First-principles data

| Crystal | Symmetry | Case | Functional | d$_{max}$ from Bi to its first coordination shell [angstrom] | Relative volume change [%] |
|---|---|---|---|---|---|
| orthorhombic Bi$_2$FeO$_6$ | Pnnm, No. 58 | P = 20 GPa | r2SCAN | 2.205 | -19.15 |